* KBiSe₂ in Fd3̄m: r²SCAN+rVV10 magnetic moment 0.00 Bohr magnetons per atom